DFT results

Formula  Space group  Functional  Result
MnPt₂Cu  P4/mmm  r2SCAN meta-GGA  energy above the convex hull 0.0 meV per atom; cohesive energy per atom 5.11 eV atom⁻¹; total DOS at the Fermi energy 0.36 per eV per atom; band-structure Sommerfeld coefficient γ_band 3.36 mJ/(mol K²); mass density 14.98 g/cm3; formation enthalpy with spin-orbit coupling -0.469 eV atom⁻¹
YRh₄B  P6/mmm  r2SCAN meta-GGA  energy above the convex hull 119 meV per atom; cohesive energy per atom 5.92 eV atom⁻¹; total DOS at the Fermi energy 0.84 per eV per atom; band-structure Sommerfeld coefficient γ_band 11.88 mJ/(mol K²); mass density 9.44 g/cm3
LaCoZn  P-62m  r2SCAN meta-GGA  energy above the convex hull 166 meV per atom; cohesive energy per atom 3.44 eV atom⁻¹; total DOS at the Fermi energy 0.66 per eV per atom; band-structure Sommerfeld coefficient γ_band 4.65 mJ/(mol K²); mass density 7.23 g/cm3
Ca2Pt12Ge7  P-3  r2SCAN meta-GGA  energy above the convex hull 4 meV per atom; cohesive energy per atom 5.38 eV atom⁻¹; total DOS at the Fermi energy 0.40 per eV per atom; band-structure Sommerfeld coefficient γ_band 19.9 mJ/(mol K²); mass density 13.8 g/cm3; formation enthalpy with spin-orbit coupling -0.606 eV atom⁻¹
NiRuAs₄  P2/m  r2SCAN meta-GGA  energy above the convex hull 42 meV per atom; cohesive energy per atom 4.06 eV atom⁻¹; total DOS at the Fermi energy 0.31 per eV per atom; band-structure Sommerfeld coefficient γ_band 4.44 mJ/(mol K²); mass density 7.64 g/cm3
MnAu₈Zn₅  I4̄  r2SCAN meta-GGA  energy above the convex hull 91 meV per atom; cohesive energy per atom 2.86 eV atom⁻¹; total DOS at the Fermi energy 0.28 per eV per atom; band-structure Sommerfeld coefficient γ_band 9.2 mJ/(mol K²); mass density 13.66 g/cm3; formation enthalpy with spin-orbit coupling -0.147 eV atom⁻¹
ordered NiGe₀.₅Si₀.₅  Pmn2₁  r2SCAN meta-GGA  energy above the convex hull 36 meV per atom; cohesive energy per atom 4.82 eV atom⁻¹; total DOS at the Fermi energy 0.27 per eV per atom; band-structure Sommerfeld coefficient γ_band 1.26 mJ/(mol K²); mass density 7.19 g/cm3
Ga₇Al₂  P3̄1m  r2SCAN meta-GGA  energy above the convex hull 126 meV per atom; cohesive energy per atom 2.88 eV atom⁻¹; total DOS at the Fermi energy 0.36 per eV per atom; band-structure Sommerfeld coefficient γ_band 7.65 mJ/(mol K²); mass density 5.79 g/cm3
Ba₂Sb₂Te  I4/mmm  r²SCAN+rVV10  energy above the convex hull 64 meV per atom; cohesive energy per atom 3.83 eV atom⁻¹; total DOS at the Fermi energy 0.17 per eV per atom; band-structure Sommerfeld coefficient γ_band 2.05 mJ/(mol K²); mass density 5.89 g/cm3; formation enthalpy with spin-orbit coupling -1.322 eV atom⁻¹
ZnInAl  Pm  r2SCAN meta-GGA  energy above the convex hull 74 meV per atom; cohesive energy per atom 2.42 eV atom⁻¹; total DOS at the Fermi energy 0.30 per eV per atom; band-structure Sommerfeld coefficient γ_band 2.10 mJ/(mol K²); mass density 5.68 g/cm3
Mg2InSn  P4/mmm  r2SCAN meta-GGA  energy above the convex hull 82 meV per atom; cohesive energy per atom 2.38 eV atom⁻¹; total DOS at the Fermi energy 0.37 per eV per atom; band-structure Sommerfeld coefficient γ_band 3.44 mJ/(mol K²); mass density 5.08 g/cm3; formation enthalpy with spin-orbit coupling -0.114 eV atom⁻¹
Ag₃MoI₂Cl₆  C2/m  r²SCAN+U+rVV10  energy above the convex hull 72 meV per atom; total DOS at the Fermi energy 0.36 per eV per atom; band-structure Sommerfeld coefficient γ_band 10.2 mJ/(mol K²); mass density 4.70 g/cm3
LaEuH5  I41md  r2SCAN meta-GGA  energy above the convex hull 0.0 meV per atom; cohesive energy per atom 3.23 eV atom⁻¹; total DOS at the Fermi energy 0.38 per eV per atom; band-structure Sommerfeld coefficient γ_band 6.30 mJ/(mol K²); mass density 5.65 g/cm3
Ca₆AgIn₂  P4₂/mnm  r2SCAN meta-GGA  energy above the convex hull 15 meV per atom; cohesive energy per atom 2.63 eV atom⁻¹; total DOS at the Fermi energy 0.32 per eV per atom; band-structure Sommerfeld coefficient γ_band 6.84 mJ/(mol K²); mass density 3.39 g/cm3
Ba₃Ag₄Al₄  I4̄3m  r2SCAN meta-GGA  energy above the convex hull 60 meV per atom; cohesive energy per atom 3.15 eV atom⁻¹; total DOS at the Fermi energy 0.99 per eV per atom; band-structure Sommerfeld coefficient γ_band 25.6 mJ/(mol K²); mass density 5.49 g/cm3
HfTiNi₄Al₂  P6̄m2  r2SCAN meta-GGA  energy above the convex hull 35 meV per atom; cohesive energy per atom 5.21 eV atom⁻¹; total DOS at the Fermi energy 0.65 per eV per atom; band-structure Sommerfeld coefficient γ_band 12.16 mJ/(mol K²); mass density 7.85 g/cm3; formation enthalpy with spin-orbit coupling -0.611 eV atom⁻¹
Y₆SbAs₂P₃  C2/m  r2SCAN meta-GGA  energy above the convex hull 28 meV per atom; cohesive energy per atom 5.34 eV atom⁻¹; total DOS at the Fermi energy 0.09 per eV per atom; band-structure Sommerfeld coefficient γ_band 2.6 mJ/(mol K²); mass density 5.05 g/cm3; formation enthalpy with spin-orbit coupling -1.748 eV atom⁻¹
Zr3Pd4Cu2  C2/m  r2SCAN meta-GGA  energy above the convex hull 31 meV per atom; cohesive energy per atom 5.17 eV atom⁻¹; total DOS at the Fermi energy 0.40 per eV per atom; band-structure Sommerfeld coefficient γ_band 8.55 mJ/(mol K²); mass density 9.20 g/cm3
Ra₂CaReO₆  Fm3̄m  r2SCAN meta-GGA  energy above the convex hull 0.0 meV per atom; cohesive energy per atom 5.68 eV atom⁻¹; total DOS at the Fermi energy 0.34 per eV per atom; band-structure Sommerfeld coefficient γ_band 8.1 mJ/(mol K²); mass density 8.46 g/cm3; formation enthalpy with spin-orbit coupling -2.717 eV atom⁻¹
Y₄MgIn₂  R3̄m  r2SCAN meta-GGA  energy above the convex hull 93 meV per atom; cohesive energy per atom 3.65 eV atom⁻¹; total DOS at the Fermi energy 0.48 per eV per atom; band-structure Sommerfeld coefficient γ_band 7.91 mJ/(mol K²); mass density 5.00 g/cm3
SrCePt₂As₂  P3̄m1  r2SCAN meta-GGA  energy above the convex hull 0.0 meV per atom; cohesive energy per atom 5.11 eV atom⁻¹; total DOS at the Fermi energy 0.77 per eV per atom; band-structure Sommerfeld coefficient γ_band 10.92 mJ/(mol K²); mass density 9.37 g/cm3; formation enthalpy with spin-orbit coupling -1.277 eV atom⁻¹
Pd₄GeP  Pnma  r2SCAN meta-GGA  energy above the convex hull 29 meV per atom; cohesive energy per atom 4.43 eV atom⁻¹; total DOS at the Fermi energy 0.29 per eV per atom; band-structure Sommerfeld coefficient γ_band 4.08 mJ/(mol K²); mass density 10.01 g/cm3
Mg₂Ni₅P₃  Cmc2₁  r2SCAN meta-GGA  energy above the convex hull 74 meV per atom; cohesive energy per atom 4.21 eV atom⁻¹; total DOS at the Fermi energy 0.51 per eV per atom; band-structure Sommerfeld coefficient γ_band 12.0 mJ/(mol K²); mass density 5.77 g/cm3
Pr₂Co₁₅Ga₂  R3̄m  r2SCAN meta-GGA  energy above the convex hull 119 meV per atom; total DOS at the Fermi energy 0.66 per eV per atom; band-structure Sommerfeld coefficient γ_band 29.4 mJ/(mol K²); mass density 8.57 g/cm3; net non-4f magnetic moment 23.90 μB per formula unit
Ag₆Au₅Ga  Immm  r2SCAN meta-GGA  energy above the convex hull 25 meV per atom; cohesive energy per atom 3.17 eV atom⁻¹; total DOS at the Fermi energy 0.27 per eV per atom; band-structure Sommerfeld coefficient γ_band 7.7 mJ/(mol K²); mass density 13.65 g/cm3; formation enthalpy with spin-orbit coupling -0.069 eV atom⁻¹
CaPd₄Ga₂  P4₂/mnm  r2SCAN meta-GGA  energy above the convex hull 40 meV per atom; cohesive energy per atom 4.17 eV atom⁻¹; total DOS at the Fermi energy 0.37 per eV per atom; band-structure Sommerfeld coefficient γ_band 6.09 mJ/(mol K²); mass density 8.36 g/cm3
AgAu₂  Immm  r2SCAN meta-GGA  energy above the convex hull 4 meV per atom; cohesive energy per atom 3.30 eV atom⁻¹; total DOS at the Fermi energy 0.25 per eV per atom; band-structure Sommerfeld coefficient γ_band 1.80 mJ/(mol K²); mass density 15.93 g/cm3; formation enthalpy with spin-orbit coupling -0.059 eV atom⁻¹
VW₂B₂  P4/mbm  r2SCAN meta-GGA  energy above the convex hull 0.0 meV per atom; cohesive energy per atom 7.16 eV atom⁻¹; total DOS at the Fermi energy 0.41 per eV per atom; band-structure Sommerfeld coefficient γ_band 4.85 mJ/(mol K²); mass density 13.52 g/cm3; formation enthalpy with spin-orbit coupling -0.541 eV atom⁻¹
Ba₃Cu₃Ga₈  Immm  r2SCAN meta-GGA  energy above the convex hull 107 meV per atom; cohesive energy per atom 3.22 eV atom⁻¹; total DOS at the Fermi energy 0.26 per eV per atom; band-structure Sommerfeld coefficient γ_band 8.7 mJ/(mol K²); mass density 6.26 g/cm3
ordered Ca₃Ga₀.₅Al₀.₅  I4/mmm  r2SCAN meta-GGA  energy above the convex hull 66 meV per atom; cohesive energy per atom 2.55 eV atom⁻¹; total DOS at the Fermi energy 0.79 per eV per atom; band-structure Sommerfeld coefficient γ_band 7.48 mJ/(mol K²); mass density 2.07 g/cm3
GdCd₂  P6/mmm  r2SCAN meta-GGA  energy above the convex hull 0.0 meV per atom; cohesive energy per atom 2.42 eV atom⁻¹; total DOS at the Fermi energy 0.61 per eV per atom; band-structure Sommerfeld coefficient γ_band 4.35 mJ/(mol K²); mass density 8.59 g/cm3
Ba₂Zn₄InSi₃  P4̄m2  r2SCAN meta-GGA  energy above the convex hull 42 meV per atom; cohesive energy per atom 2.97 eV atom⁻¹; total DOS at the Fermi energy 0.21 per eV per atom; band-structure Sommerfeld coefficient γ_band 5.0 mJ/(mol K²); mass density 5.65 g/cm3